{"compound": "Ca(OH)2", "space_group": "P-3m1, trigonal", "method": "r²SCAN+D3", "net moment [μB/atom]": 0.00}
{"compound": "CsPO2F2", "space_group": "Pnma", "method": "PBE0", "net moment [μB/atom]": 0.00}
{"compound": "YCuZnSi2", "space_group": "I-4m2, tetragonal", "method": "DFT (PBE)", "net moment [μB/atom]": 0.00}
{"compound": "NaHoCl4", "space_group": "P-1, triclinic", "method": "r²SCAN+rVV10", "remark": "4f moments left out", "net moment [μB/atom]": 0.00}
{"compound": "CdPt3O6", "space_group": "Cmmm", "method": "r²SCAN+rVV10", "net moment [μB/atom]": 0.00}
{"compound": "CaZn2", "space_group": "Imma, orthorhombic", "method": "r2SCAN meta-GGA", "net moment [μB/atom]": 0.00}
{"compound": "Cs2KCuO2", "space_group": "P42/mnm, tetragonal", "method": "r²SCAN+rVV10", "net moment [μB/atom]": 0.00}
{"compound": "TlTaF6", "space_group": "Fm-3m", "method": "r2SCAN meta-GGA", "net moment [μB/atom]": 0.00}
{"compound": "LiN3", "space_group": "I-4m2, tetragonal", "method": "r2SCAN meta-GGA", "net moment [μB/atom]": 0.00}
{"compound": "PdSeS", "space_group": "Pca21, orthorhombic", "method": "r²SCAN+rVV10", "net moment [μB/atom]": 0.00}
{"compound": "Sc2CoNi3Si4", "space_group": "P-4m2, tetragonal", "method": "r2SCAN meta-GGA", "net moment [μB/atom]": 0.12}
{"compound": "CoPt", "space_group": "P63/mmc, hexagonal", "experimental value": "CoPt (tetragonal, P4/mmm): saturation moment per atom 1.18 μB (low temperature)", "method": "r2SCAN meta-GGA", "net moment [μB/atom]": 1.16}
{"compound": "LuOs2Si2", "space_group": "I4/mmm", "method": "r2SCAN meta-GGA", "net moment [μB/atom]": 0.00}
{"compound": "Li2BeH4", "space_group": "I-4, tetragonal", "method": "r²SCAN+rVV10", "net moment [μB/atom]": 0.00}
{"compound": "Be7SiB2C2", "space_group": "P-4m2", "method": "r²SCAN+rVV10", "net moment [μB/atom]": 0.00}
{"compound": "BaBiCoO4", "space_group": "P21/c, monoclinic", "method": "r²SCAN+U", "net moment [μB/atom]": 0.00}